Mg₃Ga₃Al (C2/m) | r²SCAN | conventional cell volume (Z = 4): 542.6 Å³
ZrPtO₄ (I4₁md) | r²SCAN | conventional cell volume (Z = 4): 286.5 Å³
CuTa₂Sb₃ (P-4m2) | SCAN+rVV10 | conventional cell volume (6 atoms): 114.9 Å³
Cd2Zn2TeS3 (C2) | r2SCAN+rVV10 | conventional cell volume (16 atoms): 384.5 Å³ | volume per atom: 24.03 Å³
Li2In2SiS6 (Cc) | r2SCAN+rVV10 | conventional cell volume: 958.8 Å³ | number of formula units Z: 4
CrNi₆Rh (P-6m2) | r²SCAN | conventional cell volume: 91.20 Å³ | number of atoms in the cell: 8
2H-NbS₂ (P6₃/mmc) | GFN1-xTB (tight binding) (remark: doubtful: it relaxed to a cell whose proportions differ from the given one's by over 8%) | conventional cell volume (6 atoms): 97.63 Å³
BaZnGe (P6₃/mmc) | HISS | conventional cell volume (Z = 2): 166.1 Å³